First-principles data

r2SCAN meta-GGA run on Ti3Pt2Ga3 [P-62m] finished: unscreened plasma energy of the conduction electrons = 3.19 eV, minimum unscreened ħω_p over polarizations = 2.97 eV, lowest plasmon energy = 14.58 eV, −Re(ε)/Im(ε) at a wavelength of 633 nm = 0.11, fraction of incident sunlight absorbed by an opaque specimen = 40 %, light transmittance τv of a 10 nm layer = 22 %
HSE06 hybrid DFT run on CaBeO2 [I-42d, #122] finished: E_f = -2.74 eV per atom
r2SCAN+rVV10 run on Y4SbSe3 [I4/mmm, #139] finished: intensity reflection coefficient at 450 nm = 19 %, intensity reflection coefficient at 550 nm = 11 %, intensity reflection coefficient at 633 nm = 28 %, intensity reflection coefficient at 650 nm = 38 %
r2SCAN meta-GGA run on L12 Pt3Ag [Pm-3m, #221], calculated at 600 K finished: cutoff frequency for 50% of the phonon heat transport = 61 1/cm, cutoff frequency for 90% of the phonon heat transport = 120 1/cm
r2SCAN meta-GGA run on Y3MnGaS7 [P63, #173], calculated at 600 K finished: cutoff frequency for 50% of the phonon heat transport in 100 nm grains = 45 1/cm, cutoff frequency for 90% of the phonon heat transport in 100 nm grains = 120 1/cm
r2SCAN+rVV10 run on Ba3Sn2Bi2 [C2/m] finished: ε2^inter(3 eV) = 11, ε2^inter(5 eV) = 6.0
HSE06 hybrid DFT run on Pb3ZnS4 [P4/mmm] finished: c13 = 16.83 GPa, c33 = 94.97 GPa, c44 = 14.02 GPa, Poisson's ratio (Voigt–Reuss–Hill average) = 0.278, aggregate compressional wave velocity VP = 3.466 km s⁻¹, vt (polycrystal) = 1.922 km s⁻¹
r2SCAN meta-GGA run on Ti3PtO [Cmcm] finished: volume = 13.7 Å3/atom
PET-OMAD-S (machine-learned potential) run on SrSnN [P4/nmm, #129] finished: volume = 20.5 Å3/atom
the study of a defect (r2SCAN, against HSE06's band edges) run on orthorhombic CaTiO3 [Pnma], interstitial Au finished: ΔEf of the defect at midgap under optimal growth conditions for its formation = 4.82 eV
r2SCAN+rVV10 with HSE06 band edges run on Pnna BiNbO4(010) on R-3c Al6Ge5(10-11) finished: ΔEv (film relative to the substrate) = -2.93 eV
r2SCAN meta-GGA run on CaIrZn3 [P4/nmm], (100) surface, ending in half a plane of Zn over CaIrZn finished: WF = 3.95 eV
r2SCAN meta-GGA run on Fe6Ni5Pd [Cmmm] finished: volume = 11.6 Å3/atom
r2SCAN+rVV10 with HSE06 band edges run on WSSe on WTeSe finished: ΔEc (top layer relative to the bottom layer) = 0.567 eV
r2SCAN meta-GGA run on Ca3Pd5Ga2 [P4/mbm, #127] finished: density of states at the Fermi energy = 0.31 per eV per atom
r2SCAN meta-GGA run on La6Ag5Ga [Immm, #71] finished: volume = 27.7 Å3/atom
DFT (PBEsol) run on Sc2C3N6 [C2/m] finished: E_f = -0.75 eV per atom
r2SCAN+rVV10 run on Pb2InI5 [I4/mcm] finished: energy above hull (E_hull) = 16 meV/atom, crystal binding energy relative to isolated atoms = 2.68 eV per atom, calculated density = 6.53 g/cm³, ΔEf with SOC = -0.592 eV per atom
r2SCAN+rVV10 run on Cs2KPb2Cl7 [I4/mmm, #139] finished: average Bader charge of Cs = 0.89 e, average Bader charge of K = 0.93 e, average Bader charge of Pb = 1.30 e, average Bader charge of Cl = -0.76 e
r2SCAN with HSE06 band edges run on 6H-perovskite Ba3MgSb2O9, vacancy on the Mg sublattice (V_Mg) finished: zero-phonon line for electron capture in charge state -1 = 3.71 eV, E_rel (e⁻ capture at q = -1) = 1.34 eV, mean phonon energy Eph for capture of an electron by the -1 charge state = 48 meV, lower bound to the Huang-Rhys S factor for electron capture at a centre in charge state -1 = 27.7, classical activation energy for non-radiative electron capture by a centre of charge -1 = 1.05 eV, PL peak position for radiative electron capture by the -1 charge state = 2.37 eV
HSE06+BSE run on KCaSbCl6 [P312, #149] finished: Eb^exc of the direct-exciton ground state = 1.132 eV, first bright exciton energy EX = 3.329 eV, refractive index n at 589 nm with electron-hole interaction = 2.035
r2SCAN meta-GGA run on Li2Ag2HgF6 [C2/m, #12] finished: shortest Li–F bond length = 2.00 Å, shortest Hg–F bond length = 2.30 Å, shortest Ag–F bond length = 2.36 Å
PET-OMAD-S (machine-learned potential) run on Y3Zr3TaN8 [R-3m], neutral Zr vacancy, 30-atom cell, from the pure elements finished: defect formation enthalpy ΔHf = 6.90 eV
r2SCAN with HSE06 band edges run on BiAsO4 [P21/c], interstitial H, in the growth that favours it most finished: defect formation energy at mid-gap = 0.32 eV
r2SCAN meta-GGA run on MgMnPt4Al2 [R-3m] finished: main component Vzz of the EFG tensor at Al = 0.05 ×10²¹ V/m², η of the EFG at Al = 0.00, magnitude of the Al quadrupole coupling constant = 0.181 MHz, highest nuclear quadrupole resonance frequency of aluminum = 0.054 MHz
r2SCAN with HSE06 band edges run on Ca2BiVO6 [Cmc21], Bi vacancy, in the growth that favours it most finished: formation energy at the VBM for charge state +3 = 3.76 eV, formation energy at the VBM for charge state +2 = 3.37 eV, formation energy at the VBM for charge state +1 = 3.76 eV, formation energy at the VBM for charge state 0 = 4.76 eV, formation energy at the VBM for charge state -2 = 7.33 eV, formation energy at the VBM for charge state -3 = 9.62 eV
r2SCAN and r2SCAN+rVV10 run on BaAg2SnTeS3 [P1] finished: highest linear electro-optical (Pockels) coefficient = 22.4 pm/V, maximum n³r = 371 pm/V, maximum n³r/ε with ε along the applied field = 17.8 pm/V
r2SCAN meta-GGA run on AgAlS2 [Pna21] finished: root-mean-square displacement of Ag along one axis at 0 K = 0.054 Å, root-mean-square displacement of Al along one axis at 0 K = 0.052 Å, root-mean-square displacement of S along one axis at 0 K = 0.053 Å
r2SCAN meta-GGA run on Sr2Pd3CuGe4 [P-4m2] finished: dip position in the reflection spectrum = 490 nm, R at the reflectance dip = 34 %
DFT (PBEsol) run on C2Si3 [Imma, #74], at p = 3 GPa finished: D(E) averaged from about 0.2 eV below to about 0.2 eV above EF = 0.222 states/eV per atom
r2SCAN+rVV10 run on GeTe2 [I-42d, #122] finished: specific heat c at room temperature = 0.220 J/(g K)
HSEsol run on In15GaTe8S16 [Cm, #8] finished: magnetic moment = 0.00 μ_B/atom